Calculated properties

Within r2SCAN, Sr3Co4Ge4 [I-43m] is found to have a log moment slope with log volume of 2.41 and a hydrostatic bulk modulus of 71.4 GPa.

Within r2SCAN, Sc3C2 [R-3c] is found to have a log moment slope with log volume of 2.56 and a hydrostatic bulk modulus of 131 GPa.

Fe6IrGe [P4/mmm] was studied in r2SCAN, where its log moment slope with log volume equals 0.65 and its hydrostatic bulk modulus equals 166 GPa.

Within r2SCAN, GdRu2Si2 [I4/mmm] is found to have a log moment slope with log volume of 0.02 and a hydrostatic bulk modulus of 154 GPa.

Within r2SCAN, La3FeIn3Ge2 [P-62m] is found to have a log moment slope with log volume of 0.67 and a hydrostatic bulk modulus of 66.5 GPa.

Within r2SCAN, MgFeIn4 [Pmma] is found to have a log moment slope with log volume of 1.13 and a hydrostatic bulk modulus of 49.6 GPa.

MnGeTe4 [P2/m] was studied in r2SCAN+rVV10, where its log moment slope with log volume equals 0.35 and its hydrostatic bulk modulus equals 30.2 GPa.

CuZn2F8 [C2/m] was studied in r2SCAN, where its log moment slope with log volume equals 0.56 and its hydrostatic bulk modulus equals 72.5 GPa.